DFT results

Tl3NpBr7 [Cm] | r2SCAN+rVV10 | mh at 6° to the (001) plane normal 1.5 m_e | mh* (6° from a) 1.7 m_e | hole effective mass along b 9.6 m_e
RuPS [P21] | r2SCAN | mh* (9° from a) 0.50 m_e | hole effective mass along b 1.2 m_e | mh at 9° to the (001) plane normal 3.8 m_e
Pb2ThF8 [C2/m] | r2SCAN+rVV10 | hole effective mass along b 3.8 m_e | mh* (9° from a*) 4.8 m_e | effective mass of holes at 9° to the c-axis 5.7 m_e
Rb3NdAc2Te6 [C2/m] | r2SCAN+rVV10 | mh* (∥ a) 0.58 m_e | hole effective mass along b 0.58 m_e | hole effective mass perpendicular to the ab plane 2.4 m_e
Fe2ZrI8 [C2/m] | r2SCAN+U+rVV10 | hole effective mass along b 1.3 m_e | mh* (∥ a) 1.7 m_e | hole effective mass perpendicular to the ab plane 37 m_e
Fe(SCN)2 (iron(II) thiocyanate) [C2/m] | r2SCAN+rVV10 | mh* (∥ a) 3.8 m_e | hole effective mass along b 19 m_e | hole effective mass perpendicular to the ab plane 37 m_e
Na2Si3O7 (sodium trisilicate) [C2/c] | r2SCAN | mh* (6° from a*) 2.0 m_e | hole effective mass along b 3.6 m_e | effective mass of holes at 6° to the c-axis 4.6 m_e
FrMn4O8 [C2/m] | r2SCAN+U | hole effective mass along b 0.98 m_e | mh* (∥ a) 1.1 m_e | hole effective mass perpendicular to the ab plane 14 m_e
AuCl2 [P-1] | r2SCAN+rVV10 | mh* (3° from a) 0.85 m_e | hole mass along an axis tilted 24° from [011] 7.0 m_e | hole mass along an axis tilted 23° from [01−1] 18 m_e
PbTiO3 (PTO) [R-3c] | r2SCAN | mh* (ab plane) 0.54 m_e | hole eff. mass (c direction) 0.50 m_e
LaYCrN4 [P21/m] | r2SCAN | hole effective mass along b 0.71 m_e | mh* (6° from a*) 3.6 m_e | effective mass of holes at 6° to the c-axis 6.8 m_e
CuIn2S3Cl [R-3m] | r2SCAN | mh* (ab plane) 1.1 m_e | hole eff. mass (c direction) 7.3 m_e
Rb2BeHfSe4 [Fddd] | r2SCAN+rVV10 | mh* (∥ a) 0.59 m_e | hole effective mass along b 0.99 m_e | hole eff. mass (c direction) 7.8 m_e
Al(SeH)Se [Pma2] | r2SCAN+rVV10 | hole eff. mass (c direction) 0.73 m_e | hole effective mass along b 0.91 m_e | mh* (∥ a) 1.8 m_e
PrCoIrO6 [P312] | r2SCAN+U | mh* (ab plane) 4.6 m_e | hole eff. mass (c direction) 3.2 m_e
C12H8F3N3O [P-1] | r2SCAN+rVV10 | hole mass along an axis tilted 6° from [011] 1.8 m_e | mh* (7° from a*) 1.9 m_e
PbBiS2Br [P21/m] | r2SCAN+rVV10 | hole effective mass along b 0.49 m_e | effective mass of holes at 9° to the c-axis 1.3 m_e | mh* (9° from a*) 2.3 m_e
C12H11ClN4O [P-1] | r2SCAN+rVV10 | hole mass along an axis tilted 2° from [110] 4.8 m_e | hole mass along an axis tilted 9° from [1−10] 10 m_e
Li2LaTbO2Se2 [P4mm] | r2SCAN | mh* (ab plane) 0.63 m_e | hole eff. mass (c direction) 1.6 m_e
C12H8Cl2CoN4 [Fdd2] | r2SCAN+rVV10 | hole eff. mass (c direction) 9.3 m_e
NaLiZn2H6 [C2/c] | r2SCAN | hole effective mass along b 1.1 m_e | hole mass along an axis tilted 13° from [10−1] 1.8 m_e | hole mass along an axis tilted 22° from [101] 2.8 m_e
H3BO3 [P32] | r2SCAN+rVV10 | mh* (ab plane) 16 m_e | hole eff. mass (c direction) 7.5 m_e
Li4Ca2MgSi2N6 [C2/m] | r2SCAN | hole mass along an axis tilted 17° from [10−1] 1.8 m_e | hole effective mass along b 2.0 m_e | hole mass along an axis tilted 19° from [101] 2.9 m_e
BaC2O4 (barium oxalate) [P-1] | r2SCAN | hole mass along an axis tilted 21° from [10−1] 1.5 m_e | hole effective mass mh* at 18° from the b* axis 5.7 m_e | hole mass along an axis tilted 19° from [1−11] 14 m_e